formula & symmetry & case & functional & result \\
\hline
beta-gallium sesquioxide & - & Si-N pair (Si_Ga–N_O) & HSE06 & transition level ε(+/2+) measured from the VBM 0.95 eV; transition level ε(+/2+) measured down from the CBM 3.24 eV; transition level ε(0/+) measured from the VBM 1.91 eV; transition level ε(0/+) measured down from the CBM 2.28 eV \\
Ba3P2 & P-3m1 & - & PBEsol & GH 16.25 GPa; Hill-averaged Young's modulus 42.48 GPa; elastic constant C11 62.55 GPa; elastic constant C12 33.83 GPa; elastic constant C13 23.55 GPa; elastic constant C33 48.66 GPa \\
TaCoAs & Pnma & - & r2SCAN & magnitude of e²qQ/h at the Co site 16.7 MHz; highest nuclear quadrupole resonance frequency of cobalt 3.56 MHz; EFG tensor eigenvalue Vzz for As 3.15 ×10²¹ V/m²; asymmetry parameter η of the As EFG tensor 0.20; magnitude of e²qQ/h at the As site 23.7 MHz; highest nuclear quadrupole resonance frequency of arsenic 11.9 MHz \\
monoclinic Ag5BiO4 & #14 & - & r2SCAN shifted to the HSE06 gap & calculated onset–gap separation (E_onset − E_gap) 0.07 eV; direct absorption edge (α = 10 μm⁻¹) 2.68 eV; direct optical absorption coefficient α at λ = 589 nm 0.00 per μm; ideal solar cell efficiency for a 0.5 μm thick absorber with direct absorption only 9.9 % \\